Calculations on ZrCu4In in F-43m with DFT (r2SCAN) yield a ρ_calc of 8.76 g/cm3, an energy relative to competing phases of 28 meV per atom, an atomization energy per atom of 4.10 eV per atom and a density of states at the Fermi level of 0.55 per eV per atom.
With r2SCAN+rVV10, we obtain for Nd2Sb in I4/mmm a ρ_calc of 7.46 g/cm3 and an energy relative to competing phases of -3 meV per atom.
Calculations on DySBr in R-3m with DFT (PBE) yield a ρ_calc of 4.86 g/cm3. When DySBr (FeOCl type, Pmmn) is measured, the density is 5.24 g/cm³ (X-ray density).
With DFT (r2SCAN), we obtain for intermetallic Hf2Ti2Cu3 in P6/mmm a ρ_calc of 9.76 g/cm3, an atomization energy per atom of 4.93 eV per atom and a density of states at the Fermi level of 1.05 per eV per atom.
With r2SCAN+rVV10, we obtain for K2Na2BeP2 (potassium sodium beryllium phosphide) in R-3m a ρ_calc of 1.70 g/cm3 and an atomization energy per atom of 2.62 eV per atom.
Calculations on caesium tin iodide in Cmcm (no spin) with r2SCAN+rVV10 yield a ρ_calc of 4.81 g/cm3 and an atomization energy per atom of 2.78 eV per atom.
Calculations on AcZn2Ge2 (actinium zinc germanide) in I4/mmm with r2SCAN+rVV10 yield a ρ_calc of 8.05 g/cm3, an atomization energy per atom of 3.56 eV per atom and a density of states at the Fermi level of 0.38 per eV per atom.
Calculations on Rb2Ba2Sr2W2O11 in P1 with DFT (PBEsol) yield a ρ_calc of 6.35 g/cm3.
Calculations on intermetallic Co2WGa in Fm-3m with DFT (r2SCAN) yield a ρ_calc of 12.24 g/cm3, an energy relative to competing phases of 74 meV per atom, an atomization energy per atom of 5.09 eV per atom and a density of states at the Fermi level of 0.43 per eV per atom.
With DFT (r2SCAN), we obtain for ordered PdHg0.5Zn0.5 in P4/mmm a ρ_calc of 12.65 g/cm3, an atomization energy per atom of 2.95 eV per atom and a density of states at the Fermi level of 0.217 per eV per atom.
With DFT (PBEsol), we obtain for AuCu3-type ScIn3 a ρ_calc of 7.330 g/cm3, an average distance from each atom to its closest neighbor of 3.148 Å, a cell parameter a of 4.452 Å and a ⟨d⟩ from the In site to its 12 NNs of 3.148 Å. When it is measured, a = 4.477 Å (Cu3Au type).
Calculations on BaGaSnH (barium gallium tin hydride) in P3m1 with r2SCAN+rVV10 yield a ρ_calc of 5.65 g/cm3, an energy relative to competing phases of 41 meV per atom and an atomization energy per atom of 3.37 eV per atom.